Crystal, Symmetry, Method, Remark, Net magnetic moment [μB/formula unit]
CsTbS₂, "P6₃/mmc, hexagonal", rev-vdW-DF2, 4f moments left out, 0.00
FeNi, R-3m, PBEsol, -, 3.17
Zr₃V₄Fe₂, "P-1, triclinic", r2SCAN, -, 0.28
Ti₅Sn₄, "P6₃/mcm, hexagonal", r2SCAN, -, 0.85
B₃O₃N, "Cm, monoclinic", r2SCAN, -, 0.00
SrV₂Ru₂O₉, "Cmc2₁, orthorhombic", r2SCAN, another spin order may be lower, 1.89
KSb₄F₁₃, "I-4, tetragonal", r2SCAN, -, 0.00
Heusler TiCo2Sn, Fm-3m, PBEsol+SOC, -, 2.02
LaFe9Al4, I4/mcm, r2SCAN, -, 20.51
Mg₆SiSb₂Te, "Cmmm, orthorhombic", PBE, -, 0.00
K₂RuTe₃O₁₂, "R-3m, rhombohedral", r2SCAN, -, 0.00
Ru₇IrO₁₆, "Immm, orthorhombic", r2SCAN, -, 0.63